DFT results

We ran DFT (r2SCAN) on Ti₂AlB₂ (space group Cmmm, orthorhombic) and found that its total magnetic moment is 0.00 μB per formula unit.

When Eu2PtCuAl4 (space group Amm2) is calculated with DFT (r2SCAN) (remark: another spin order may be lower), the total magnetic moment is 14.26 μB per formula unit.

When Nb₂VO₆ (space group C2/m, monoclinic) is calculated with rSCAN (remark: another spin order may be lower), the magnetic moment is 3.00 μB/formula unit.

We ran r2SCAN+U on NaFeCr₂O₈ (space group C2/m, monoclinic) and found that its magnetic moment per formula unit is 0.00 μB.

When TaMoCo₆ (space group P4/mmm, tetragonal) is calculated with DFT (LDA) (remark: doubtful), the net magnetic moment is 0.00 μB per formula unit.

When PbCoF₄ (space group C2/m, monoclinic) is calculated with DFT-PBEsol (remark: another spin order may be lower), the magnetic moment per formula unit is 3.0 μB.

When MnFe₆Co (space group P4/mmm, tetragonal) is calculated with TPSS (remark: other calculations of this phase find no net moment), the net moment is 16.29 μB/formula unit.

We ran r2SCAN+rVV10 on C2H10Co2F4N2O6P2 (space group C2/c) and found that its magnetic moment per formula unit is 0.00 μB.

When Y₅V₂O₁₂ (space group P1̄, triclinic) is calculated with r2SCAN+U, the net magnetisation per formula unit is 0.00 μ_B.

When NdPt₃Ga₂ (space group P6/mmm, hexagonal) is calculated with DFT (r2SCAN) (remark: 4f moments left out), the magnetic moment is 0.00 μB per formula unit.

We ran DFT (r2SCAN) on CsZr₁₁Al₃Sb₂ (space group P4/mmm, tetragonal) and found that its net moment is 0.00 μB/formula unit.

We ran DFT (r2SCAN) on Sc₇TaB₂₄O₄₈ (space group P1, triclinic) (remark: the magnetic order is undecided) and found that its total moment μ_tot is 2.00 μB per formula unit.